Simulation summary

Si3Ge (space group Cc) by PBEsol -> volume of the conventional unit cell (16 atoms) 299.3 Å³, volume per atom 18.71 Å³
NiIn2 (space group Fddd) by MACE-MPA-0 (machine-learned potential) -> unit cell volume 901.6 Å³, number of atoms in the cell 48